ScPdCuSn [F-43m] by TM => unit cell volume (Z = 4) 266.1 Å³